Nb2MoIrO8 (Imm2) | DFT (r2SCAN) (remark: another spin order may be lower) | total spin moment 1.01 μB/formula unit
Y₂CH (I4₁/amd, No. 141) | DFT (r2SCAN) | total spin moment 0.83 μB/formula unit